Calculated properties

Al1 Cu2 In1 O1 Se3 (space group #1) | DFT-LDA | formation enthalpy: -0.73 eV atom⁻¹